First-principles data

Formula  Functional  Remark  Result
a-Se46Ge34As20  r²SCAN with HSE06's shift  a learned potential made the glass; this method failed a lab check: Tauc gap, between like materials  theoretical optical band gap (Tauc) 1.080 eV
amorphous B2O3/MgO-doped SiO2 (12.4 mol% B2O3 and 11.2 mol% MgO)  r²SCAN with HSE06's shift  a learned potential made the glass  theoretical optical band gap (Tauc) 7.388 eV; optical constant n at 633 nm 1.494